Computed values

Within DFT (r2SCAN), TcGa20Sc11O48 (F222, no. 22) is found to have a formation energy from the elements of -2.60 eV atom⁻¹. MgZnZr6O2 (Fm-3m) was studied in vdW-DF-cx, where its formation energy from the elements equals -1.16 eV atom⁻¹. Sn2ZnCa2 (C2/m, no. 12) was studied in vdW-DF-C09 (remark: doubtful: it includes the strain energy of another functional's geometry), where its formation energy from the elements equals -0.61 eV atom⁻¹. Within DFT (r2SCAN), ruthenium monosilicide (Pnma, no. 62) is found to have a formation energy from the elements of -0.58 eV atom⁻¹. When RuSi (phase not stated) is measured, the formation enthalpy is -67 kJ/mol, or -0.347 eV/atom (298 K). C15H11NO3 (P-1) was studied in r2SCAN+rVV10, where its formation energy from the elements equals -0.22 eV atom⁻¹. Within DFT (LDA), Hg2Cd2SeTe3 (P3m1, no. 156) (remark: doubtful: it includes the strain energy of another functional's geometry) is found to have a formation energy from the elements of -0.25 eV atom⁻¹. LaSb3 (Pm-3m, no. 221) was studied in r2SCAN+rVV10, where its formation energy from the elements equals -0.67 eV atom⁻¹. Within DFT (r2SCAN), Pd21V4 (I4/m, no. 87) is found to have a formation energy from the elements of -0.20 eV atom⁻¹. Cs3AuHCl (P21/m) was studied in r2SCAN+rVV10, where its formation energy from the elements equals -0.92 eV atom⁻¹. WFePt2 (Pmmm) was studied in DFT (r2SCAN), where its formation energy from the elements equals -0.24 eV atom⁻¹. titanium tetrabromide (Pa-3, no. 205) was studied in MS2, where its formation energy from the elements equals -1.23 eV atom⁻¹. When it is measured, the formation enthalpy is -617.98 kJ/mol (298 K). Within r2SCAN+rVV10, Pt3ZnO8 (R-3m, no. 166) is found to have a formation energy from the elements of -0.64 eV atom⁻¹. Sb2O3 (Fd-3m) was studied in vdW-DF-cx, where its formation energy from the elements equals -1.34 eV atom⁻¹. In experiments on Sb2O3 (Fd-3m), the formation enthalpy is -1400 kJ/mol for Sb4O6, or -1.451 eV/atom (senarmontite, 298 K). Within r2SCAN+rVV10, Mg2PbBi2 (P-3m1) is found to have a formation energy from the elements of -0.22 eV atom⁻¹. Within optB88-vdW, HfZrB2 (P4/mmm) (remark: doubtful: it includes the strain energy of another functional's geometry) is found to have a formation energy from the elements of -0.47 eV atom⁻¹. Within BLYP, Hf2PdN (Cmcm) (remark: doubtful: it includes the strain energy of another functional's geometry) is found to have a formation energy from the elements of -1.14 eV atom⁻¹. CaCu2P (I-4m2) was studied in DFT (r2SCAN), where its formation energy from the elements equals -0.50 eV atom⁻¹. MnYBaSe4 (P-1, no. 2) was studied in r2SCAN+rVV10, where its formation energy from the elements equals -1.70 eV atom⁻¹. Within DFT (r2SCAN), MoWTa3 (C2/m, no. 12) is found to have a formation energy from the elements of -0.14 eV atom⁻¹. iron thiogallate (I-42m, no. 121) was studied in DFT (r2SCAN), where its formation energy from the elements equals -0.75 eV atom⁻¹. Within DFT (r2SCAN), BiCsS2 (C2/c, no. 15) is found to have a formation energy from the elements of -0.87 eV atom⁻¹. Within DFT (r2SCAN), Zr6Sn16TaTcO48 (P-31m) is found to have a formation energy from the elements of -2.26 eV atom⁻¹. Within hybrid DFT (HSE06), rubidium lead trichloride (I4/mcm, no. 140) is found to have a formation energy from the elements of -1.59 eV atom⁻¹. Within DFT (r2SCAN), Sn9Cd11Li18SbHS39 (P1, no. 1) is found to have a formation energy from the elements of -0.95 eV atom⁻¹.